First-principles data

WMn2InB4 (Pmmm, No. 47) by DFT-LDA (remark: doubtful) -> magnetocrystalline anisotropy (positive for an easy axis) -0.003 meV/atom, magnetocrystalline anisotropy per volume (positive for an easy axis) -0.058 MJ/m³, orbital moment of the most magnetic element 0.006 μB